DFT results

compound & symmetry & functional & energy above hull [meV/atom] & density [g/cm³] \\
\hline
AgMnBr5 & P1 & r²SCAN+U+rVV10 & 117 & 4.56 \\
Gd4U2O11 & #5 & r²SCAN+U & 50 & 8.88 \\